Computed values

AuInSn2Te8Zn2 in No. 81, temperature: 600, bands: hse06, doping: 19 by Boltzmann transport at a constant relaxation time (r2SCAN's bands fitted to HSE06's, with spin-orbit coupling) -> Seebeck coefficient at 600 K and a hole concentration of 10¹⁹ cm⁻³ in the constant relaxation time approximation 348 μV K⁻¹, conductivity mass of holes (p = 10¹⁹ cm⁻³, T = 600 K) 0.56 mₑ, p-type complexity factor N_v*K* at 600 K and p = 10¹⁹ cm⁻³ 1.5, p-type power factor maximised over carrier concentration at 600 K for a 10 fs scattering time 14.8 μW/(cm K²), maximum p-type power factor along the best axis at 600 K (τ = 10 fs) 18.4 μW/(cm K²), p-type power factor anisotropy at 600 K (best-axis peak over worst-axis value at the same doping) 3.2